Compound & Space group & System & Functional & Result \\
\hline
Bi$_{3}$Pd$_{4}$SbSr$_{2}$ & P$\bar{4}$m2, No. 115 & - & r2SCAN+rVV10 & ΔE$_{f}$ -0.67 eV/atom \\
S$_{4}$TeZr & - & point defect V$_{Te}^{0}$ in a sheet, supercell of 36 atoms & TM & electron affinity (EA) 6.37 eV \\
Y2MnHfO6 & P21/c & - & r2SCAN+U & asymptotic Curie temperature -8.3 K \\
Sc$_{4}$Se$_{7}$Sn & P$\bar{3}$m1, No. 164 & - & DFT-LDA & C$_{13}$ 17.06 GPa; C$_{33}$ 52.54 GPa; C$_{44}$ 11.89 GPa; Hill-averaged Poisson ratio 0.269 \\
CuRu$_{5}$V$_{4}$ & P4/mmm, No. 123 & - & DFT (r2SCAN) & normalized volume derivative of the magnetic moment, (V/M)(dM/dV) 5.95; inverse volume compressibility 251 GPa \\
silver ferricyanide & P$\bar{3}$1m, No. 162 & - & DFT (r2SCAN) & conduction-band density-of-states effective mass 1.8 m_e; conduction-band effective DOS at 300 K 6.1e+19 cm⁻³; energy difference from the first conduction band to the next with the same spin 3.17 eV; energy separation to the opposite-spin conduction band minimum 2.93 eV; effective hole mass 5.4 m_e; m$_{dh}$* 4.8 m_e \\
HfRh6Zn5 & Cmmm & - & DFT (r2SCAN) & shear modulus G 81.6 GPa; modulus of elasticity 215 GPa; Poisson's coefficient ν 0.32; mass density 11.2 g/cm^3; inverse volume compressibility 196 GPa; universal elastic anisotropy index 0.42 \\
platinum(II) sulfide & P4$_{2}$/m, No. 84 & point defect Co$_{Pt}$ (site 3 of 3), dopant: Co, 12.5% & PBEsol+DMFT & maximum long-time d-shell magnetic moment in the paramagnetic phase 1.192 μ_B; maximum short-time (τ = 0) d-shell moment 1.531 μ_B \\
MnNd$_{4}$OSe$_{6}$ & P6$_{3}$mc, No. 186 & 300 K & DFT (r2SCAN) & grain-interior phonon thermal conductivity parallel to a at 100 nm grain size 0.45 W/mK; κ$_{L}$ along b in a single 100 nm grain 0.45 W/mK; κ$_{L}$ along c in a single 100 nm grain 0.59 W/mK \\
Be2SnGeP4 & I-4 & (102) surface & DFT (r2SCAN) & surface formation energy 1.08 J/m2 \\
Nb3Hg & Pm-3n & - & HISS & lowest ω$_{opt}$(Γ) (< 0 if imaginary) -42.89 1/cm \\
C$_{12}$H$_{12}$Cl$_{2}$N$_{2}$O$_{3}$ & P$\bar{1}$, No. 2 & - & hybrid DFT (HSE06) & calculated E$_{g}$ 3.08 eV \\
CdMgSe$_{7}$Zn$_{5}$ & Cm, No. 8 & - & r2SCAN+rVV10 & electron effective mass m* 0.13 m_e \\
bilayer AgC$_{2}$N$_{2}$H$_{2}$S$_{2}$Cl & - & - & r2SCAN+rVV10 & interfacial work of separation 0.314 J/m2; shear stiffness 15.7 GPa/nm; z$_{min}$(upper-layer nuclei) − z$_{max}$(lower-layer nuclei) 0.976 Å \\
stannite-type copper cadmium tin selenide & - & point defect N$_{Se}$, growth conditions most conducive to defect formation & r2SCAN with HSE06 band edges & defect formation energy at mid-gap 3.03 eV \\
C$_{32}$H$_{30}$N$_{4}$O$_{4}$ & P$\bar{1}$, No. 2 & - & r2SCAN+rVV10 & electron effective mass m$_{e}$* at 5° from a 8.3 m_e; effective electron mass at 15° to the [01$\bar{1}$] direction 20 m_e; effective electron mass at 21° to the b* axis 42 m_e \\
BaCuP & P-6m2 & - & DFT (r2SCAN) & phonon free energy at 50 K 27 meV/atom; phonon free energy at 100 K 22 meV/atom; phonon free energy at 200 K 0.0 meV/atom; phonon free energy at 298 K -33 meV/atom; phonon free energy at 600 K -178 meV/atom; phonon free energy at 1000 K -430 meV/atom \\
InPSZn & R3m, No. 160 & valence-band holes & HSE06+SOC & thermoelectric power at 600 K and a carrier density of 1e+18 cm⁻³ 586 uV/K; thermoelectric power at 600 K and a carrier density of 1e+19 cm⁻³ 391 uV/K; thermoelectric power at 600 K and a carrier density of 1e+20 cm⁻³ 213 uV/K; thermoelectric power at 600 K and a carrier density of 1e+21 cm⁻³ 71 uV/K \\
Cl$_{6}$EuFr$_{2}$Li & Fm$\bar{3}$m, No. 225 & - & r2SCAN+rVV10 & conduction-band density-of-states effective mass 3.4 m_e; conduction-band effective DOS at 300 K 1.6e+20 cm⁻³; energy separation to the opposite-spin conduction band minimum 4.09 eV; effective hole mass 2.5 m_e; m$_{dh}$* 4.6 m_e; effective density of states for holes at T = 300 K 2.5e+20 cm⁻³ \\
Cu$_{3}$Se$_{2}$TaTe$_{2}$ & Cmm2, No. 35 & - & r2SCAN+rVV10 & ΔE$_{f}$ -0.43 eV/atom \\
Ba$_{6}$In$_{2}$Sr & C2/m, No. 12 & - & DFT (r2SCAN) & energy above hull (E$_{hull}$) 56 meV/atom; cohesive energy E$_{c}$ 2.35 eV/atom; mass density 4.15 g/cm^3 \\
Cu2BS3 & Cmc21 & - & DFT (r2SCAN) & shear modulus G 36.1 GPa; modulus of elasticity 97.0 GPa; Poisson's coefficient ν 0.34; mass density 4.26 g/cm^3; inverse volume compressibility 103 GPa; universal elastic anisotropy index 0.37 \\
NiPY & P6$_{3}$/mmc, No. 194 & - & DFT (r2SCAN) & absorptive part of the interband relative permittivity at 3 eV 5.9; absorptive part of the interband relative permittivity at 5 eV 8.5 \\
N$_{3}$ScZr$_{2}$ & Immm, No. 71 & - & DFT (r2SCAN) & mass density 6.31 g/cm^3; decomposition energy ΔE$_{d}$ (compound minus competing phases) 2 meV/atom; cohesive energy E$_{c}$ 7.01 eV/atom; electronic DOS g(E$_{F}$) 0.26 per eV per atom \\